Computed values

orthorhombic YMnO3 (Pnma), (100) surface
functional: HSE06, as a correction to r²SCAN
surface electron affinity χ calculated with HSE06: 3.01 eV
surface IP (HSE06): 5.73 eV

BaLa2ZnO5 (I4/mcm), (112) surface
functional: HSE06, as a correction to r²SCAN
remark: about 1.0 eV less on a face of like energy
surface electron affinity χ calculated with HSE06: 0.83 eV
ionization energy of the lowest-energy surface (HSE06): 5.49 eV